{"formula": "rubidium sulfide", "sg": "P4_2/mnm", "xc": "hybrid DFT (HSE06)", "crystallographic density D_x [g cm⁻³]": 2.365, "average distance from each atom to its closest neighbor [Å]": 3.263, "unit-cell edge length a [Å]": 7.400, "c lattice constant [Å]": 5.206, "mean Rb-site bond distance (CN = 3) [Å]": 3.264, "expt.": "Rb2S (Fm-3m): density = 2912 kg/m³ (298 K)"}
{"formula": "amorphous As13Se56S31", "xc": "r²SCAN+rVV10", "remark": "a learned potential made the glass", "mass density ρ_m [g cm⁻³]": 3.62}
{"formula": "NdFeGe2", "sg": "P21/m", "xc": "DFT (r2SCAN)", "crystallographic density D_x [g cm⁻³]": 7.44, "energy above the convex hull of competing phases [meV atom⁻¹]": 53, "D(E_F) [per eV per atom]": 0.55}
{"formula": "LiBaYCd3Sb4", "sg": "P2_1/m", "xc": "DFT (r2SCAN)", "crystallographic density D_x [g cm⁻³]": 5.90, "energy above the convex hull of competing phases [meV atom⁻¹]": 32, "E_coh [eV atom⁻¹]": 2.85}